Computed values

DFT-r2SCAN predicts that Cu2Rh6Ca3Ba in R3m has a formation energy of -0.3 eV per atom.
r2SCAN+rVV10 gives BaPtBi in P-6m2 an EFG tensor eigenvalue Vzz for Ba of -4.51 ×10²¹ V/m², an electric field gradient asymmetry η at the barium nucleus of 0.00, a Ba quadrupolar coupling magnitude of 25.7 MHz, a highest-frequency Ba NQR line of 12.9 MHz, an EFG tensor eigenvalue Vzz for Bi of -26.2 ×10²¹ V/m² and an electric field gradient asymmetry η at the bismuth nucleus of 0.00.